{"compound": "ZnMoO4", "space_group": "I41/a", "measured": "ZnMoO4 (wolframite, P2/c): band gap = 3.22 eV", "method": "PBEsol", "calculated E_g (direct) [eV]": 1.794}
{"compound": "ordered BaTe0.5S0.5", "space_group": "Pmmn", "method": "r2SCAN+rVV10", "conduction-band effective mass along b [m0]": 0.34, "effective electron mass in the a direction [m0]": 0.46, "effective electron mass in the c direction [m0]": 0.56}
{"compound": "MgPdZn4", "space_group": "F-43m", "method": "r2SCAN", "nearest-neighbour Zn–Zn distance [Å]": 2.48, "nearest-neighbour Pd–Zn distance [Å]": 2.91, "nearest-neighbour Mg–Zn distance [Å]": 2.92}
{"compound": "columbite MgNb2O6", "system": "Al substituting for Mg", "method": "r2SCAN with HSE06 band edges", "remark": "further charges may be stable", "zero-phonon line (ZPL) for hole capture at q = 0 [eV]": 4.29, "structural relaxation energy after a defect of charge 0 captures a hole [eV]": 0.89, "avg. phonon energy (h⁺ capture at q = 0) [meV]": 80, "lower bound on the electron–phonon coupling strength (Huang–Rhys S) for hole capture at defect charge 0": 11.2, "classical nonradiative hole-trapping barrier (defect charge 0 before capture) [eV]": 3.25, "emission peak energy for radiative hole capture in charge state 0 [eV]": 3.40}
{"compound": "La2In8Al", "space_group": "P4/mmm", "method": "r2SCAN", "CIELAB lightness": 88, "CIE 1976 a* coordinate": 0.00, "b* value": 5, "chroma C*": 5}
{"compound": "cotunnite-type SnCl2", "space_group": "Pnma", "method": "r2SCAN+rVV10", "average partial charge on tin by Bader partitioning [e]": 1.35, "average partial charge on chlorine by Bader partitioning [e]": -0.68}
{"compound": "non-crystalline WAl (atomic ratio W:Al = 71:29)", "method": "r2SCAN", "remark": "a learned potential made the glass; some cells are partly ordered", "mass per unit volume [g/cm^3]": 14.4}
{"compound": "La2Ag4ZnAl3", "space_group": "C222", "system": "neutral La antisite on the Al site (5-fold site), 30 atoms per supercell, pure elements as reference", "method": "vdW-DF2", "remark": "doubtful: it includes the strain energy of another functional's geometry", "defect formation enthalpy ΔH_f [eV]": 2.8}
{"compound": "monoclinic Gd2MoO6", "method": "r2SCAN shifted to the HSE06 gap", "direct-transition absorption onset at α = 1 × 10⁴ cm⁻¹ [eV]": 3.89, "calculated energy difference ΔE (absorption onset minus band gap) [eV]": 0.43, "direct-transition absorption onset at α = 10 × 10⁴ cm⁻¹ [eV]": 4.34, "absorption coefficient at 589 nm from direct transitions [per μm]": 0.00, "theoretical maximum power conversion efficiency of a 0.5 μm thick solar cell from direct absorption [%]": 0.3}
{"compound": "Fe2Ni3Pt4", "space_group": "Fmm2", "method": "PBEsol", "net spin moment [μB per atom]": 1.0}
{"compound": "TiRu5", "space_group": "Cmmm", "method": "r2SCAN+SOC", "cell volume per atom [A^3/atom]": 14}
{"compound": "Pd12AuIn3", "space_group": "P4/mmm", "method": "PET-OMat-S (machine-learned potential)", "elastic stiffness c44 [GPa]": 61.04, "Poisson's ratio ν_H in the Hill approximation": 0.391, "polycrystalline P-wave velocity [km s⁻¹]": 4.043, "v_t (polycrystal) [km s⁻¹]": 1.713, "Debye temperature from elastic constants [K]": 227.5}
{"compound": "MnRhSn4", "space_group": "I422", "method": "r2SCAN", "average Bader volume per Mn atom [Å^3]": 13.2, "average Bader volume per Rh atom [Å^3]": 19.4, "average Bader volume per Sn atom [Å^3]": 22.1}
{"compound": "TmPt2Si2", "space_group": "I4/mmm", "method": "r2SCAN", "ε_2^inter(0.5 eV)": 38, "ε_2^inter(0.75 eV)": 39, "ε_2^inter(1 eV)": 28, "ε_2^inter(1.25 eV)": 23, "ε_2^inter(1.5 eV)": 19, "ε_2^inter(2 eV)": 12}
{"compound": "LuAlTeO6", "space_group": "P312", "method": "HSE06", "cell volume per atom [A^3/atom]": 12}
{"compound": "Be3P2", "space_group": "P42/nmc", "method": "r2SCAN", "effective hole mass parallel to the ab plane [m0]": 0.38, "effective hole mass along the crystallographic c axis [m0]": 0.39}